Computed values

compound & space group & functional & E_VBM − E_VBM(opposite spin) [eV] & spin splitting between the conduction band edges [eV] \\
\hline
Co3Ti3Te2O16 & Cm & r2SCAN+U & 0.05 & 0.00 \\
Ca2FeTa2O8 & C2/c & r2SCAN+U & 1.04 & 0.22 \\
CuCrF6 & P-1 & r2SCAN+U & 1.01 & 1.54 \\
PtCrGeO6 & P42nm & r2SCAN meta-GGA & 0.42 & 1.18 \\
Cs2CuMnI6 & I4/mmm & r2SCAN+U+rVV10 & 0.03 & 1.71 \\
MnAmSbO6 & P-31c & r2SCAN+U & 2.24 & 1.22 \\